{"formula": "C2H6Mg", "sg": "P21/c", "xc": "rVV10", "volume of the unit cell (Z = 4) [Å³]": 307.6}
{"formula": "L12 Fe3Ga", "xc": "WC", "volume of the conventional unit cell [Å³]": 47.34, "number of formula units Z": 1}
{"formula": "monoclinic Ba2SiSb6", "sg": "C2/m", "xc": "DFT (r2SCAN)", "unit-cell volume [Å³]": 4974, "number of formula units Z": 16}
{"formula": "tetragonal BaCN2", "sg": "I4/mcm", "xc": "r²SCAN+rVV10", "unit cell volume [Å³]": 256.8, "number of atoms in the cell": 16}
{"formula": "trigonal VWS2Se2", "sg": "P3m1", "xc": "rev-vdW-DF2", "conventional cell volume [Å³]": 113.1, "number of formula units Z": 1}
{"formula": "monoclinic Y3NiSn3", "sg": "C2/m", "xc": "r²SCAN+rVV10", "cell volume V (28 atoms) [Å³]": 676.8, "volume per atom [Å³]": 24.17}
{"formula": "cubic RhSb3", "sg": "Im-3", "xc": "rev-vdW-DF2", "unit cell volume (Z = 8) [Å³]": 814.1}
{"formula": "NbSnO4", "sg": "Cmmm", "xc": "vdW-DF2", "volume of the unit cell (12 atoms) [Å³]": 167.1}
{"formula": "TiVP", "sg": "P-62m", "xc": "MACE-MPA-0 (machine-learned potential)", "unit cell volume [Å³]": 121.5, "number of formula units Z": 3, "volume per atom [Å³]": 13.50}
{"formula": "orthorhombic Zn3HgSe4", "sg": "Amm2", "xc": "Stillinger-Weber (force field)", "volume of the conventional unit cell [Å³]": 421.6, "number of formula units Z": 2}
{"formula": "monoclinic K2Ti2O5", "sg": "C2/m", "xc": "DFT (r2SCAN)", "unit cell volume (18 atoms) [Å³]": 280.4, "volume per atom [Å³]": 15.58}
{"formula": "tetragonal LiAlI4", "sg": "I-4", "xc": "hybrid DFT (HSE06)", "unit cell volume [Å³]": 523.4, "number of formula units Z": 2}
{"formula": "trigonal LaHfSbO6", "sg": "P312", "xc": "hybrid DFT (HSE06)", "unit cell volume [Å³]": 129.4, "number of formula units Z": 1}
{"formula": "trigonal PbAs2O6", "sg": "P-31m", "xc": "DFT (r2SCAN)", "unit-cell volume (9 atoms) [Å³]": 114.8}
{"formula": "trigonal TaV3In2C2", "sg": "P3m1", "xc": "optB88-vdW", "unit-cell volume [Å³]": 113.5, "number of atoms in the cell": 8}
{"formula": "cubic Ti2V11Al3", "sg": "Pm-3m", "xc": "DFT (r2SCAN)", "cell volume V (16 atoms) [Å³]": 235.8, "volume per atom [Å³]": 14.74}
{"formula": "trigonal Na2BePbP2", "sg": "P3m1", "xc": "hybrid DFT (HSE06)", "volume of the conventional unit cell (Z = 1) [Å³]": 131.2}
{"formula": "monoclinic BaNi2As2", "sg": "C2/m", "xc": "MACE-MPA-0 (machine-learned potential)", "unit cell volume [Å³]": 204.4, "number of formula units Z": 2, "volume per atom [Å³]": 20.44}
{"formula": "AlBP2", "sg": "Cm", "xc": "PET-MAD-S 1.6 (machine-learned potential)", "volume of the conventional unit cell (24 atoms) [Å³]": 416.2}
{"formula": "Mg2Cd3ZnTe6", "sg": "C222", "xc": "PET-OMAD-S (machine-learned potential)", "unit cell volume [Å³]": 788.0, "number of atoms in the cell": 24, "volume per atom [Å³]": 32.83}
{"formula": "wurtzite InN", "sg": "P6_3mc", "xc": "RPBE", "unit cell volume [Å³]": 65.88, "number of formula units Z": 2}
{"formula": "Ru2SiTe4", "sg": "Fd-3m", "xc": "DFT (r2SCAN)", "conventional cell volume [Å³]": 1417, "number of atoms in the cell": 56}
{"formula": "orthorhombic SrZn15SeS15", "sg": "Pmn2_1", "xc": "r²SCANh", "cell volume V [Å³]": 1313, "number of atoms in the cell": 64}
{"formula": "orthorhombic Ga2AlAs3", "sg": "Imm2", "xc": "PET-OMat-S (machine-learned potential)", "cell volume V (Z = 2) [Å³]": 284.7}
{"formula": "tetragonal CrZn3", "sg": "I4/mmm", "xc": "hybrid DFT (HSE06)", "cell volume V [Å³]": 243.7, "number of formula units Z": 4}
{"formula": "hexagonal HfCuGa", "sg": "P6_3/mmc", "xc": "DFT (LDA)", "unit-cell volume [Å³]": 91.78, "number of formula units Z": 2, "volume per atom [Å³]": 15.30}
{"formula": "TiPd5P", "sg": "P4/mmm", "xc": "DFT (PBEsol)", "conventional cell volume (7 atoms) [Å³]": 102.3, "volume per atom [Å³]": 14.62}
{"formula": "C19H12F5NO2S", "sg": "P-1", "xc": "r²SCAN+rVV10", "unit cell volume [Å³]": 808.8, "number of formula units Z": 2}
{"formula": "monoclinic AlBO3", "sg": "P2_1/c", "xc": "hybrid DFT (HSE06)", "volume of the unit cell [Å³]": 307.2, "number of atoms in the cell": 40, "volume per atom [Å³]": 7.680}
{"formula": "Cd5SbTe4", "sg": "I-4m2", "xc": "r²SCAN+rVV10", "volume of the conventional unit cell [Å³]": 687.8, "number of formula units Z": 2, "volume per atom [Å³]": 34.39}
{"formula": "tetragonal Cr3Pt5", "sg": "P4/mmm", "xc": "r²SCAN+rVV10", "unit-cell volume [Å³]": 116.9, "number of atoms in the cell": 8}
{"formula": "orthorhombic Ga2AlS3Cl3", "sg": "Pmn2_1", "xc": "DFT (PBE)", "volume of the conventional unit cell [Å³]": 507.8, "number of formula units Z": 2}